Simulation summary

r2SCAN gives Ba3Ta4O12 (Im-3m, no. 229) a dNN(Ta–O) of 2.02 Å and a dNN(Ba–O) of 2.82 Å. r2SCAN predicts that CaScNi2As2 (P63/mmc, no. 194) has a dNN(Ni–As) of 2.38 Å, a dNN(Sc–Ni) of 2.69 Å and a dNN(Ca–As) of 3.07 Å. r2SCAN predicts that Ti3P (P42/n) has a dNN(Ti–P) of 2.48 Å. r2SCAN gives NdIrP (I41md, no. 109) a dNN(Ir–P) of 2.36 Å and a dNN(Nd–Ir) of 3.07 Å. r2SCAN predicts that Ni2RhPt9 (P4/mmm, no. 123) has a dNN(Ni–Pt) of 2.72 Å, a dNN(Pt–Pt) of 2.72 Å and a dNN(Rh–Pt) of 2.74 Å. r²SCAN+rVV10 predicts that RbTlAu2S2 (Amm2, no. 38) has a dNN(Au–S) of 2.32 Å, a dNN(Tl–Au) of 3.13 Å and a dNN(Rb–S) of 3.28 Å. r2SCAN predicts that Mg3Ag2Ga4 (C2/m) has a dNN(Ga–Ga) of 2.53 Å, a dNN(Ag–Ga) of 2.57 Å and a dNN(Mg–Ga) of 2.84 Å. r²SCAN+rVV10 gives RbCdAuSe2 (Cmme, no. 67) a dNN(Au–Se) of 2.43 Å, a dNN(Cd–Se) of 2.71 Å and a dNN(Rb–Se) of 3.52 Å.